Simulation summary

Task: estimate the HSE06 hybrid DFT result for ZrNbW2Ge2 in P4mm, no. 99.
Answer: lowest optical phonon at the zone centre (negative if imaginary) 104.6 cm⁻¹

Q: What does r2SCAN meta-GGA give for Ba2Bi2O5 in P21/c, no. 14?
A: The lowest optical phonon at the zone centre (negative if imaginary) is 41.70 cm⁻¹.

Q: What does HSE06 hybrid DFT give for Rb2PdF3Cl in Amm2, no. 38?
A: The lowest optical phonon at the zone centre (negative if imaginary) is 57.73 cm⁻¹.

Task: estimate the DFT (PBEsol) result for Ta8MnMo in P-1, no. 2 (P = 7.5 GPa).
Answer: lowest optical phonon at the zone centre (negative if imaginary) 113.7 cm⁻¹

Task: estimate the SevenNet-0 (machine-learned potential) result for Ta2HfB6 in P6/mmm.
Answer: lowest optical phonon at the zone centre (negative if imaginary) 104.6 cm⁻¹

Q: What does DFT (PBEsol) give for Al7N3Sb4 in R3, no. 146?
A: The lowest optical phonon at the zone centre (negative if imaginary) is 65.91 cm⁻¹.

Task: estimate the DFT (PBEsol) result for TaNi6Si4 in P-6m2.
Answer: lowest optical phonon at the zone centre (negative if imaginary) 98.86 cm⁻¹, resistivity from phonons at 300 K (in the basal plane) 59.27 μΩ cm, resistivity from phonons at 300 K (along c) 25.14 μΩ cm, electron-phonon coupling constant λ 0.273 and electrons' mean free path at 300 K 4.704 nm

Task: estimate the PET-OMat-S (machine-learned potential) result for Co2Ag2Cu in C2/m, no. 12.
Answer: lowest optical phonon at the zone centre (negative if imaginary) 93.90 cm⁻¹

Task: estimate the DFT (PBEsol) result for Nb2CuAl in I4/mmm, no. 139.
Answer: lowest optical phonon at the zone centre (negative if imaginary) 155.0 cm⁻¹

Task: estimate the HSE06 hybrid DFT result for In2B2AsSb3 in P-4m2, no. 115.
Answer: lowest optical phonon at the zone centre (negative if imaginary) 33.51 cm⁻¹

Q: What does r2SCAN meta-GGA give for SrCuIn2Ge in I4mm, no. 107?
A: The lowest optical phonon at the zone centre (negative if imaginary) is 78.75 cm⁻¹.